First-principles data

germanium(II) sulfide (space group P63mc) was studied in HSEsol, where its net magnetic moment equals 0.00 μB/formula unit.

V2PaK3O8 (space group C2/m) was studied in DFT (r2SCAN), where its total magnetic moment equals 0.00 μB per formula unit.

Within DFT (r2SCAN), I-copper tungsten sulfide is found to have a net magnetic moment of 0.00 μB/formula unit.

Within DFT (r2SCAN), Os2NiNb (space group P4/mmm) is found to have a net magnetic moment of 0.00 μB/formula unit.

Ti9K4Sb6Te6 (space group R-3m) was studied in r2SCAN+rVV10 (remark: the magnetic order is undecided), where its net moment equals 1.04 μB/formula unit.

orthorhombic perovskite calcium zirconium oxide was studied in PBE0, where its net moment per formula unit equals 0.00 μB.

Within DFT (PBEsol), Ru2CaSrO6 (space group P4/mmm) (remark: another spin order may be lower) is found to have a net magnetic moment of 3.06 μB per formula unit.

V3AlRbO8 (space group Cm) was studied in r2SCAN+U (remark: the magnetic order is undecided), where its net moment equals 3.00 μB/formula unit.

Cu3Mo2O9 (space group P-1) was studied in DFT (r2SCAN), where its total magnetic moment equals 0.00 μB/formula unit.

Within r2SCAN+rVV10, TcBi24As7S48 (space group P1) (remark: the magnetic order is undecided) is found to have a total magnetic moment of 2.00 μB/formula unit.

PtS (space group P42/m) was studied in DFT (r2SCAN), where its total magnetic moment equals 0.00 μB per formula unit.

Within r2SCAN+rVV10, InSnSiN3 (space group Pca21) is found to have a net moment per formula unit of 0.00 μB.

Within r2SCAN+U, CrFeLi2O4 (space group R-3m) is found to have a total magnetic moment of 0.00 μB per formula unit.

Within DFT (r2SCAN), ZnMgS2 (space group Pna21) is found to have a total magnetic moment of 0.00 μB per formula unit.

Within DFT (r2SCAN), MgAg2GeS4 (space group I-4) is found to have a net moment of 0.00 μB/formula unit.

τ-Sn2Ni21B6 was studied in DFT (r2SCAN), where its total magnetic moment per formula unit equals 1.56 μB.

MnP-type palladium monogermanide was studied in DFT (r2SCAN), where its net magnetic moment equals 0.00 μB/formula unit.

Within DFT (r2SCAN), MnSrTeO6 (space group P312) is found to have a total spin moment of 0.00 μB per formula unit.

Within DFT (r2SCAN), Cu5Si2S (space group P21/m) is found to have a magnetic moment of 0.00 μB per formula unit.

Sr11Sb4Te5 (space group Cc) was studied in r2SCAN+rVV10, where its magnetic moment per formula unit equals 0.00 μB.

Ba2HoTaO6 (space group Fm-3m) was studied in DFT (PBEsol) (remark: other calculations of this phase find no net moment), where its magnetic moment equals 4.0 μB per formula unit.

Within DFT (r2SCAN), Mn2EuKO6 (space group P4/mmm) (remark: the magnetic order is undecided) is found to have a net magnetic moment of 6.0 μB per formula unit.

Within r2SCAN+U, MnS2O7 (space group C2) is found to have a net magnetic moment of 0.00 μB/formula unit.

MnAg6O5 (space group Cmcm) was studied in DFT (r2SCAN), where its magnetic moment per formula unit equals 0.00 μB.

PtHfGe (space group Pnma) was studied in DFT (PBEsol), where its magnetic moment equals 0.00 μB per formula unit.

BaGdCo2O5 (space group P4/mmm) was studied in r2SCAN+U, where its net magnetic moment equals 6.98 μB/formula unit.

In2PtNa (space group Fm-3m) was studied in r2SCAN+rVV10, where its net magnetisation per formula unit equals 0.00 μB.

Within DFT-LDA, B2 RhHo (remark: 4f moments left out) is found to have a magnetic moment of 0.00 μB per formula unit.

Within r2SCAN+rVV10, AmFr2Br4 (space group I4/mmm) is found to have a magnetic moment of 7.0 μB per formula unit.

Within DFT (r2SCAN), Be2Ti3C4 (space group R-3m) is found to have a net moment of 0.00 μB/formula unit.

Cr5B3 (space group I4/mcm) was studied in r2SCAN+D3, where its magnetic moment equals 0.00 μB per formula unit.

Ca4AgO5 (space group C2/m) was studied in DFT (r2SCAN) (remark: the magnetic order is undecided), where its net moment equals 1.0 μB/formula unit.